First-principles data

- Ba2GaNbO6 (P4/mmm), F substituting for O (next to 1 Ga and 1 Nb), 1 in 24: HSE06 (remark: doubtful: the k-mesh, or the interpolation on it, may be too coarse) calculated width of the largest electronic gap close to E_F 1.701 eV, total magnetic moment per cell 0.500 μB, max. atomic spin moment m_s 0.132 μB
- Fr2HgPdCl6 (I4/mmm): r²SCAN+rVV10 average electron effective mass 0.94 m₀
- Zn4OTe2S (P-42m): OFR2 DOS near E_F (about ±0.4 eV) 0.132 states/eV per atom, enthalpy of mixing ΔH_mix from the P-43m end members Zn4OS3 and Zn4OTe3 41.42 meV atom⁻¹
- IrPd3Ge4 (Pm): r2SCAN modulus of elasticity in shear 63.5 GPa, elastic modulus (E) 167 GPa, Poisson's coefficient ν 0.32, mass per unit volume 10.4 g cm⁻³, inverse volume compressibility 151 GPa, A_U 0.70
- Li2ThBr6 (P-31m): r²SCAN+rVV10 area-normalized exfoliation energy 11.0 meV/Å², E_exfoliation 51 meV atom⁻¹, single-layer ionization energy (IE) 7.87 eV
- C7H13EuN2O12 (P-1): r²SCAN+rVV10 E_form -1.02 eV atom⁻¹
- MgSe (Pmmn): r²SCAN+rVV10 b-axis electron effective mass 0.23 m₀, electron effective mass along a 0.24 m₀, c-axis electron effective mass 0.26 m₀
- CdSn2As2 (R-3m): r²SCAN+rVV10 modulus of elasticity in shear 27 GPa, elastic modulus (E) 70 GPa
- LaAgO (P4/nmm): vdW-DF lowest ω_opt(Γ) (< 0 if imaginary) 44.04 1/cm
- Zn2GeSiAs4 (I-4): r2SCAN vibrational free energy F_vib at T = 50 K 36 meV atom⁻¹, vibrational free energy F_vib at T = 100 K 32 meV atom⁻¹, vibrational free energy F_vib at T = 200 K 15 meV atom⁻¹, vibrational free energy F_vib at T = 298 K -12 meV atom⁻¹, vibrational free energy F_vib at T = 600 K -139 meV atom⁻¹, vibrational free energy F_vib at T = 1000 K -365 meV atom⁻¹
- MgHfRhZn (F-43m): r2SCAN L* 67, a* coordinate in CIELAB color space -2, yellowness (b*) -14, chroma in the CIE L*a*b* colour space 14
- C15H20BrNO3 (P21): r²SCAN+rVV10 VB1–VB2 splitting 0.00 eV